## Cd3Mg3Se2Te4 [P3m1]
HSE results
cell volume V: 384.2 Å³
number of formula units Z: 1

## AgInS2 (silver indium sulfide) [C2/m]
r²SCAN results
cell volume V: 192.2 Å³
number of formula units Z: 2

## Be2CaGeSi [I4mm]
GGA-PBE results
cell volume V (Z = 2): 156.1 Å³
volume per atom: 15.61 Å³

## Si4VW [Cmmm]
GGA-PBEsol results
cell volume V: 156.7 Å³
number of formula units Z: 2
volume per atom: 13.06 Å³

## TlSb (thallium antimonide) [Pm-3m]
r2SCAN+rVV10 results
cell volume V (Z = 1): 56.58 Å³

## Ga2MgO3Se [P1]
r²SCAN results
cell volume V: 107.9 Å³
number of atoms in the cell: 7
volume per atom: 15.42 Å³

## Mg3SSe2 [Cc]
GGA-PBEsol results
cell volume V (24 atoms): 597.0 Å³

## C2F6S [P2_1/m]
rev-vdW-DF2 results
cell volume V: 242.6 Å³
number of formula units Z: 2